First-principles data

compound & symmetry & method & result \\
\hline
Cs$_{4}$H$_{4}$Pt & I4/mmm & r2SCAN+rVV10 & volume of the conventional unit cell (Z = 2) 498.2 Å³ \\
HfMoTc$_{2}$ & Fm$\bar{3}$m & r2SCAN & volume of the conventional unit cell (16 atoms) 255.2 Å³ \\
NaAgPtBr6 & P312 & r2SCAN+rVV10 & volume of the conventional unit cell 256.9 Å³; number of formula units Z 1 \\
Pt3Ag7 & Amm2 & PBEsol & volume of the conventional unit cell 320.6 Å³; number of atoms in the cell 20 \\
AlLaPb & I4$_{1}$md & LDA & volume of the conventional unit cell (Z = 4) 321.8 Å³ \\
cubic double perovskite Cl$_{6}$Cs$_{2}$InK & - & HSE06 & volume of the conventional unit cell 1358 Å³; number of atoms in the cell 40 \\
CoNiRu$_{2}$Si$_{8}$ & P2/m & PBEsol & volume of the conventional unit cell 164.8 Å³; number of formula units Z 1 \\
Ti & Im-3m & PBE & volume of the conventional unit cell (2 atoms) 34.61 Å³; volume per atom 17.31 Å³ \\
HfNbPt$_{2}$Te$_{8}$ & C2/m & rVV10 & volume of the conventional unit cell 685.3 Å³; number of atoms in the cell 24; volume per atom 28.55 Å³ \\
BrCl$_{2}$In & P1 & HSE06+D3 & volume of the conventional unit cell (Z = 2) 235.2 Å³ \\
perovskite BaO$_{3}$Sn & - & CHGNet 0.3.0 (machine-learned potential) & volume of the conventional unit cell 73.44 Å³; number of atoms in the cell 5; volume per atom 14.69 Å³ \\
Pd$_{3}$Pt$_{2}$ & C2/m & LDA & volume of the conventional unit cell 143.5 Å³; number of formula units Z 2 \\